formula	space group	case	theory	remark	result
trigonal TiP$_{2}$O$_{6}$F$_{2}$	P$\bar{3}$m1	free-standing 2D crystal, 1 layer thick	r²SCAN+D3(BJ)	-	energy of cleavage 0.28 J m-2
SrSnF4	P4/mmm	-	DFT (r2SCAN)	-	ΔE$_{hull}$ 80 meV atom⁻¹; cohesive energy 4.68 eV per atom; crystallographic density D$_{x}$ 4.79 g/cm^3; heat of formation with spin-orbit effects included -3.248 eV per atom
monoclinic Ti$_{3}$C$_{2}$	C2/m	-	DFT (r2SCAN)	-	crystallographic density D$_{x}$ 4.61 g/cm^3; cohesive energy 6.69 eV per atom; density of states at the Fermi level 0.504 per eV per atom
tetragonal CaZr$_{2}$Ir$_{2}$	I4/mmm	(001)-plane biaxial strain: +3%, cell clamped out of plane	hybrid DFT (HSE06)	-	calculated energy gap 0.00 eV
orthorhombic K$_{2}$NaLiSSe	Pmm2	-	LDA (VWN)	-	calculated energy gap 2.25 eV
monoclinic ordered CeBr$_{2.5}$Cl$_{0.5}$	Pm	-	r²SCAN+U	-	cerium 5d occupation number per atom 1.6; cerium 4f occupation number per atom 1.2; occupied Ce 4f band center relative to the valence band maximum -0.17 eV; bromine 4p occupation number per atom 5.3; occupied Br 4p band center relative to the valence band maximum -2.14 eV; chlorine 3p occupation number per atom 5.4
rhombohedral CaCeN$_{2}$	R$\bar{3}$m	-	DFT (r2SCAN)	-	r2SCAN band gap before spin-orbit correction 1.57 eV
tetragonal Sr$_{2}$MgAu$_{4}$Al$_{3}$	P$\bar{4}$m2	(001) facet, Al termination above 2 Au	DFT (r2SCAN)	-	work function Φ 4.22 eV
trigonal Ba$_{3}$MgTaNbO$_{9}$	P3m1	-	DFT (r2SCAN)	-	average volume per atom 13.7 Å^3/atom
tetragonal K$_{5}$Te$_{3}$	I4/m	-	r²SCAN + SOC	The undoped crystal's own electrons and holes change the coefficient by 10 μV/K or more up to 10¹⁹ per cm³ at 300 K, up to 10²¹ at 600 K and up to 10²¹ at 900 K, and the second set's often at heavier doping and lower temperature too. Those values, of which some even have their sign reversed, hang on the gap, and on giving electrons and holes the same relaxation time. r2SCAN usually makes a gap too narrow. HSE06 gives these bands a gap of 0.75 eV; The holes are so heavy that they may hop rather than move in bands, which the calculation assumes	undoped electrical conductivity over relaxation time along the a axis at 300 K 0.0012 ×10¹⁸ per Ω m s; undoped electrical conductivity over relaxation time along the a axis at 600 K 0.029 ×10¹⁸ per Ω m s; undoped electrical conductivity over relaxation time along the a axis at 900 K 0.079 ×10¹⁸ per Ω m s; intrinsic c-axis conductivity normalised by the relaxation time τ at 300 K 0.18 ×10¹⁸ per Ω m s; intrinsic c-axis conductivity normalised by the relaxation time τ at 600 K 7.1 ×10¹⁸ per Ω m s; intrinsic c-axis conductivity normalised by the relaxation time τ at 900 K 25 ×10¹⁸ per Ω m s
FeCo4Pd2Pt3	Pmm2	at 15 GPa	DFT (r2SCAN)	-	average DOS within approximately ±0.2 eV of the Fermi level 0.689 states/eV per atom; DOS spin polarization near E$_{F}$ -55.43 %; largest single-site spin moment (m$_{max}$) 3.148 μB
long-period superstructure ε-Cu$_{3}$Sn	-	(110) facet, half a plane of Cu termination above Cu (out of CuSn), CuSn, 2 Cu, Sn (out of CuSn), half a plane of Cu and CuSn	DFT (r2SCAN)	-	half the trace of the surface stress tensor (tensile positive) 1.4 N/m